r²SCAN predicts that NbSe (P-6m2) has a volume of the conventional unit cell of 35.64 Å³ and a number of formula units Z of 1.
r²SCAN+rVV10 predicts that PbHgSr₂ (Fm-3m) has a unit cell volume of 519.5 Å³, a number of atoms in the cell of 16 and a volume per atom of 32.47 Å³.
SG4 predicts that CdPt₂La₂ (C2/m) has a conventional cell volume (Z = 2) of 231.5 Å³.
rigid-ion Morse (force field) predicts that MnTiO3 (Pnma) (remark: not the ground state) has a unit cell volume of 211.1 Å³, a number of atoms in the cell of 20 and a volume per atom of 10.56 Å³.
vdW-DF-cx gives In₂AsSb (Cm) a unit cell volume of 515.5 Å³ and a number of formula units Z of 4.
r²SCAN predicts that SbAsTa₂O₈ (P1) has a unit cell volume of 159.5 Å³, a number of atoms in the cell of 12 and a volume per atom of 13.29 Å³.
r²SCAN predicts that InAlN2 (Pca21) has a unit-cell volume of 202.7 Å³, a number of formula units Z of 4 and a volume per atom of 12.67 Å³.
PBEsol predicts that Ru₂TaTi (P4/mmm) has a unit cell volume of 59.06 Å³ and a number of atoms in the cell of 4.
r²SCAN gives RhAgSe₄ (P2/m) a unit cell volume (Z = 1) of 131.5 Å³.
PBEsol gives rutile VO₂ a conventional cell volume (6 atoms) of 57.66 Å³ and a volume per atom of 9.610 Å³.
r²SCAN+rVV10 predicts that C6H14F4HfN2O2 (C2/c) has a cell volume (Z = 4) of 1056 Å³ and a volume per atom of 9.100 Å³.
PBEsol predicts that SnAg (I4/m) has a unit cell volume (16 atoms) of 349.6 Å³ and a volume per atom of 21.85 Å³.
r²SCAN predicts that Sc₄NCl₅ (C2/m) has a cell volume of 384.6 Å³, a number of atoms in the cell of 20 and a volume per atom of 19.23 Å³.
PBEsol gives InBPSb (R3m) a conventional cell volume (hexagonal axes) of 258.5 Å³ and a number of formula units Z of 3.
LDA gives TiIn₂FeO₆ (P-6m2) a unit cell volume of 112.2 Å³ and a number of formula units Z of 1.
r²SCAN gives Mg₆Ba₆As₅PH₆ (P31m) a unit-cell volume of 534.4 Å³ and a number of atoms in the cell of 24.